Simulation summary

rhombohedral caesium cadmium nitrite in R3, no. 146 by r²SCAN -> ρ_calc 3.93 g cm⁻³, formation energy with respect to competing phases 101 meV per atom, cohesive energy Ec 3.73 eV atom⁻¹
LuYRh2 in Fm-3m by r²SCAN -> ρ_calc 10.14 g cm⁻³, formation energy with respect to competing phases 8 meV per atom, cohesive energy Ec 5.77 eV atom⁻¹, Fermi-level density of states 0.37 per eV per atom
Fe3O2F5 in C2 by r²SCAN+U -> ρ_calc 4.33 g cm⁻³, formation energy with respect to competing phases 19 meV per atom
BaAgSn in P63/mmc by r²SCAN -> ρ_calc 6.12 g cm⁻³, formation energy with respect to competing phases 37 meV per atom, cohesive energy Ec 3.25 eV atom⁻¹, Fermi-level density of states 1.01 per eV per atom
tetragonal Ca3N5 in I4/mmm, no. 139 by r²SCAN -> ρ_calc 2.91 g cm⁻³, cohesive energy Ec 4.35 eV atom⁻¹
monoclinic Ag3Ni2F7 in C2/m, no. 12 by r²SCAN+U -> ρ_calc 5.75 g cm⁻³
monoclinic CuMnO2 by r²SCAN+U -> ρ_calc 5.40 g cm⁻³, formation energy with respect to competing phases -20 meV per atom [experiment: density 5.3 g/cm³ (crednerite)]
Sc2NiAs in Amm2 by r²SCAN -> ρ_calc 5.25 g cm⁻³, formation energy with respect to competing phases 38 meV per atom, Fermi-level density of states 0.44 per eV per atom
wurtzite CdTe in P63mc by GGA-PBEsol -> ρ_calc 5.799 g cm⁻³, nearest-neighbor distance averaged over all atoms 2.814 Å, a 4.591 Å, c-axis lattice parameter 7.529 Å, shortest interatomic distance involving Cd 2.814 Å [experiment: density 5.9 g/cm³ (wurtzite, 300 K), a = 4.57, c = 7.47 Å (wurtzite, 298 K)]
3R-copper(I) ferrite by r²SCAN+U -> ρ_calc 5.50 g cm⁻³, formation energy with respect to competing phases 8 meV per atom [experiment: density 5.41 g/cm³ (delafossite)]
pyrite-type nickel diselenide, spin-unpolarized by r²SCAN -> ρ_calc 6.95 g cm⁻³, cohesive energy Ec 3.49 eV atom⁻¹, Fermi-level density of states 0.66 per eV per atom [experiment: NiSe2 (penroseite, Pa-3): density 6.7 g/cm³ (from X-ray cell)]
tetragonal LuMnAl in P4122, no. 91 by GGA-PBE -> ρ_calc 8.01 g cm⁻³, formation energy with respect to competing phases -17 meV per atom, cohesive energy Ec 4.13 eV atom⁻¹, Fermi-level density of states 0.74 per eV per atom
Pb3AlF9 in R-3 by r²SCAN+rVV10 -> ρ_calc 7.24 g cm⁻³, cohesive energy Ec 4.59 eV atom⁻¹
M'-lutetium orthotantalate by r²SCAN+rVV10 -> ρ_calc 9.91 g cm⁻³, formation energy with respect to competing phases -70 meV per atom, cohesive energy Ec 7.64 eV atom⁻¹ [experiment: LuTaO4 (phase not stated): density 9.75 g/cm³]
RbCuF6 in R-3m by r²SCAN -> ρ_calc 3.62 g cm⁻³, formation energy with respect to competing phases 42 meV per atom, cohesive energy Ec 2.87 eV atom⁻¹
orthorhombic dipotassium peroxide in Cmce, no. 64 by r²SCAN -> ρ_calc 2.44 g cm⁻³, formation energy with respect to competing phases -91 meV per atom, cohesive energy Ec 3.03 eV atom⁻¹ [experiment: density 2.4 g/cm³]
rhombohedral distrontium nitride in R-3m, no. 166 by r²SCAN+rVV10 -> ρ_calc 3.57 g cm⁻³, formation energy with respect to competing phases -94 meV per atom, cohesive energy Ec 3.62 eV atom⁻¹, Fermi-level density of states 0.29 per eV per atom [experiment: density 3.547 g/cm³ (X-ray)]
rocksalt tantalum(IV) carbide by r²SCAN -> ρ_calc 14.43 g cm⁻³, formation energy with respect to competing phases -32 meV per atom, cohesive energy Ec 8.47 eV atom⁻¹, Fermi-level density of states 0.30 per eV per atom [experiment: density 14.3 g/cm³ (298 K), cohesive energy 8.51 eV per atom (cubic, atomization energy from thermochemical data at 298 K)]
triclinic AsClF6 in P1, no. 1 by rev-vdW-DF2 -> ρ_calc 2.74 g cm⁻³
RbInI2 in P4/mmm by r²SCAN+rVV10 -> ρ_calc 4.86 g cm⁻³, formation energy with respect to competing phases 40 meV per atom, cohesive energy Ec 2.67 eV atom⁻¹
monoclinic dysprosium metaborate in C2, no. 5 by r²SCAN -> ρ_calc 4.11 g cm⁻³, formation energy with respect to competing phases 67 meV per atom
hexagonal K2Hg3Se in P-62m, no. 189 by r²SCAN -> ρ_calc 7.09 g cm⁻³, formation energy with respect to competing phases 107 meV per atom, cohesive energy Ec 1.48 eV atom⁻¹
Zr5NiPb3 in P63/mcm by r²SCAN -> ρ_calc 9.63 g cm⁻³, formation energy with respect to competing phases -10 meV per atom, cohesive energy Ec 5.04 eV atom⁻¹, Fermi-level density of states 0.84 per eV per atom
hexagonal LaPtPb in P-62m, no. 189 by r²SCAN+rVV10 -> ρ_calc 12.19 g cm⁻³, formation energy with respect to competing phases -55 meV per atom, cohesive energy Ec 5.49 eV atom⁻¹, Fermi-level density of states 0.37 per eV per atom